With r2SCAN meta-GGA, we obtain for ZnZrO3 [R3c] a conventional cell volume (hexagonal axes, Z = 6) of 350.7 Å³.
With r2SCAN meta-GGA, we obtain for alpha-quartz silica a volume of the unit cell of 113.8 Å³, a number of atoms in the cell of 9 and a volume per atom of 12.65 Å³.
Calculations on rhombohedral tin mercury selenide SnHgSe₂ [R3m, #160] with rev-vdW-DF2 yield a unit cell volume (hexagonal axes, Z = 3) of 368.2 Å³.
With r2SCAN meta-GGA, we obtain for ZrO2 [Pbcn] a unit-cell volume of 149.5 Å³ and a number of formula units Z of 4.
Calculations on zinc-blende FeO [F-43m] with DFT-LDA (remark: not the ground state) yield a unit cell volume of 90.06 Å³ and a number of atoms in the cell of 8.
With DFT (PBEsol), we obtain for PtNi4Al5 [P4/mmm] a unit cell volume (Z = 1) of 123.0 Å³.
Calculations on orthorhombic AlGa₄B₃As₈ [Pmm2, #25] with PET-OMat-S (machine-learned potential) yield a unit cell volume (16 atoms) of 316.5 Å³.
With PET-OMat-S (machine-learned potential), we obtain for trigonal CoMnSeTe [P3m1, #156] a unit-cell volume (Z = 1) of 73.24 Å³ and a volume per atom of 18.31 Å³.
Calculations on Sc4Ir2Pd [R-3m] with r2SCAN meta-GGA yield a volume of the conventional unit cell (hexagonal axes, 21 atoms) of 395.9 Å³.
With r²SCAN+rVV10, we obtain for triclinic HfInPSe₆ [P1̄, #2] a unit cell volume (Z = 4) of 910.1 Å³ and a volume per atom of 25.28 Å³.
With r2SCAN meta-GGA, we obtain for orthorhombic intermetallic SrRu₃Sn₆ [Cmcm, #63] a unit cell volume (40 atoms) of 934.0 Å³.
Calculations on orthorhombic scandium aluminum nitride Sc₃AlN [Cmmm, #65] with r2SCAN meta-GGA yield a unit cell volume (Z = 4) of 345.6 Å³.